Within HSEsol, cubic TiMnRhGe (space group F-43m) is found to have a volume of the conventional unit cell of 203.2 Å³ and a number of atoms in the cell of 16. WTeO5 (space group P21) was studied in r²SCAN, where its unit cell volume (14 atoms) equals 215.0 Å³.